DFT results

pyrite-type platinum dioxide, -1.2% biaxial strain in the (111) plane by PBEsol -> total energy per atom referenced to zero strain 5.229 meV/atom, avg. in-plane stress (+ = tension) -6.798 GPa
bismuth oxytelluride [I4/mmm], +2% uniaxial strain along [001] by HSE06 -> total energy per atom referenced to zero strain 2.278 meV/atom, uniaxial stress (+ tensile, − compressive) 1.756 GPa